First-principles data

At the r2SCAN level, YRh4Zn3 (space group P4/mmm) shows a volume of the unit cell (8 atoms) of 118.7 Å³.

According to PET-OMAD-S (machine-learned potential), ordered In$_{0.5}$Ga$_{0.5}$As (space group P3m1) has a volume of the unit cell (8 atoms) of 204.1 Å³.

According to LDA, GaAl$_5$P$_5$Sb (space group P3m1) has a volume of the unit cell of 254.1 Å³ and a number of atoms in the cell of 12.

According to revPBE, rock-salt ZnO (space group Fm-3m) has a volume of the unit cell (8 atoms) of 82.83 Å³.

At the LDA level, SrAs2O6 (space group P-31m) shows a volume of the unit cell of 110.0 Å³ and a number of atoms in the cell of 9.

According to PBEsol, NbSn (space group I4/mmm) has a volume of the unit cell (8 atoms) of 176.4 Å³.

At the rVV10 level, Sn$_4$Ge$_2$Se$_3$Te$_3$ (space group P2/m) shows a volume of the unit cell (Z = 1) of 356.1 Å³.

At the PBEsol level, MgNi3B2 (space group P6222) shows a volume of the unit cell of 175.7 Å³ and a number of atoms in the cell of 18.

According to PBEsol, V8Ga4BC3 (space group R3m) has a volume of the unit cell (hexagonal axes) of 566.3 Å³, a number of formula units Z of 3 and a volume per atom of 11.80 Å³.

According to r2SCAN, La$_3$Pt$_2$Cu$_2$Si$_4$ (space group Immm) has a volume of the unit cell (Z = 2) of 438.2 Å³ and a volume per atom of 19.92 Å³.

At the PET-MAD-S 1.6 (machine-learned potential) level, tetragonal Li2TiMoO6 (space group #123) shows a volume of the unit cell (Z = 1) of 112.4 Å³ and a volume per atom of 11.24 Å³.

According to LDA, CaTiIr$_2$Ge (space group I-4m2) has a volume of the unit cell (10 atoms) of 178.0 Å³.

According to r2SCAN, Al$_7$P$_5$Sb$_2$ (space group R3m) has a volume of the unit cell (hexagonal axes, 42 atoms) of 959.1 Å³.

At the r2SCAN level, Sc$_4$AgZn$_3$ (space group R-3m) shows a volume of the unit cell (hexagonal axes, Z = 3) of 452.6 Å³ and a volume per atom of 18.86 Å³.

According to PBEsol, Ba5Mg (space group P4/mmm) has a volume of the unit cell (6 atoms) of 312.8 Å³.

At the r2SCAN level, Zr3Sn7O20 (space group Cmmm) shows a volume of the unit cell of 742.2 Å³ and a number of formula units Z of 2.